Computed values

Pa2Rb3H2O5 (space group #139)
functional: r2SCAN
electronic density of states at the Fermi level N(EF): 0.87 per eV per atom